First-principles data

Q: What does r²SCAN+U give for Mo₄SrBa₃O₁₆ in P4̄?
A: The unit-cell volume is 389.5 Å³ and the number of formula units Z is 1.

Task: estimate the PET-OMat-S (machine-learned potential) result for NdSmMg₂ in Fm3̄m.
Answer: unit-cell volume (Z = 4) 463.1 Å³ and volume per atom 28.94 Å³